Calculated properties

We ran DFT (r2SCAN) on Ba6Ni25S27 (Pm-3m, no. 221) and found that its energy above hull (E_hull) is 41 meV atom⁻¹, its cohesive energy of the solid is 4.42 eV/atom, its N(E_F) is 0.72 per eV per atom, its γ_bare is 99.2 mJ/(mol K²) and its crystallographic density D_x is 5.21 g/cm3.
We ran DFT (r2SCAN) on IrGaAl4 (I4_1/amd, no. 141) and found that its energy above hull (E_hull) is 14 meV atom⁻¹, its cohesive energy of the solid is 4.54 eV/atom, its N(E_F) is 0.31 per eV per atom, its γ_bare is 4.38 mJ/(mol K²), its crystallographic density D_x is 5.86 g/cm3 and its ΔE_f with SOC is -0.483 eV/atom.
We ran DFT (r2SCAN) on CoAuSe4 (P2/m, no. 10) and found that its energy above hull (E_hull) is 0.0 meV atom⁻¹, its cohesive energy of the solid is 3.27 eV/atom, its N(E_F) is 0.06 per eV per atom, its γ_bare is 0.84 mJ/(mol K²), its crystallographic density D_x is 7.56 g/cm3 and its ΔE_f with SOC is -0.226 eV/atom.
We ran DFT (r2SCAN) on Sc8PtIn3 (P63mc) and found that its energy above hull (E_hull) is 0.0 meV atom⁻¹, its cohesive energy of the solid is 4.38 eV/atom, its N(E_F) is 0.43 per eV per atom, its γ_bare is 12.2 mJ/(mol K²), its crystallographic density D_x is 5.54 g/cm3 and its ΔE_f with SOC is -0.626 eV/atom.
We ran r2SCAN+rVV10 on BiSb4S8 (F-43m, no. 216) and found that its energy above hull (E_hull) is 155 meV atom⁻¹, its cohesive energy of the solid is 3.13 eV/atom, its N(E_F) is 0.72 per eV per atom, its γ_bare is 22.2 mJ/(mol K²), its crystallographic density D_x is 4.35 g/cm3 and its ΔE_f with SOC is -0.147 eV/atom.
We ran DFT (r2SCAN) on Ti5NbC3 (C2/m) and found that its energy above hull (E_hull) is 42 meV atom⁻¹, its cohesive energy of the solid is 6.57 eV/atom, its N(E_F) is 0.56 per eV per atom, its γ_bare is 11.88 mJ/(mol K²) and its crystallographic density D_x is 5.10 g/cm3.
We ran DFT (r2SCAN) on Hf2PtSi2 (P4/mbm, no. 127) and found that its energy above hull (E_hull) is 48 meV atom⁻¹, its cohesive energy of the solid is 6.54 eV/atom, its N(E_F) is 0.42 per eV per atom, its γ_bare is 4.90 mJ/(mol K²), its crystallographic density D_x is 12.37 g/cm3 and its ΔE_f with SOC is -0.987 eV/atom.
We ran DFT (r2SCAN) on BaSr2Ga4 (Immm, no. 71) and found that its energy above hull (E_hull) is 31 meV atom⁻¹, its cohesive energy of the solid is 2.94 eV/atom, its N(E_F) is 0.75 per eV per atom, its γ_bare is 12.39 mJ/(mol K²) and its crystallographic density D_x is 4.63 g/cm3.